Simulation summary

BeAs₂O₆ (space group #5) by r2SCAN => volume of the conventional unit cell 218.0 Å³, number of atoms in the cell 18, volume per atom 12.11 Å³
NbW (space group #65) by LDA => conventional cell volume (4 atoms) 64.37 Å³
BaPdBN (space group #129) by PET-OMat-S (machine-learned potential) => conventional cell volume (8 atoms) 134.7 Å³
V₆CrOsRu₄ (space group #71) by PET-OMat-S (machine-learned potential) => volume of the unit cell (Z = 2) 321.3 Å³, volume per atom 13.39 Å³
alpha-elemental iron by PBEsol => volume of the conventional unit cell (2 atoms) 21.73 Å³
vanadium digermanide (space group #70) by r2SCAN => cell volume (24 atoms) 348.3 Å³
CdHg₄S₅ (space group #160) by Stillinger-Weber (force field) => unit cell volume (hexagonal axes) 752.1 Å³, number of formula units Z 3, volume per atom 25.07 Å³
ordered In₀.₅Al₀.₅Sb (space group #160) by PET-MAD-S 1.6 (machine-learned potential) => unit-cell volume (hexagonal axes, 12 atoms) 385.6 Å³
ceria (CeO2) (space group Fm-3m) by PBEsol+D3(BJ)+SOC => unit cell volume (Z = 4) 154.7 Å³, volume per atom 12.89 Å³
GaAl₃As₂PSb (space group #8) by PET-OMat-S (machine-learned potential) => cell volume 390.8 Å³, number of formula units Z 2, volume per atom 24.42 Å³
Mg2CdAs2O8 (space group P-1) by PBEsol => conventional cell volume (13 atoms) 168.0 Å³
Ag3Pb2Cl7 (space group Cmc21) by r²SCAN+rVV10 => unit-cell volume 1171 Å³, number of atoms in the cell 48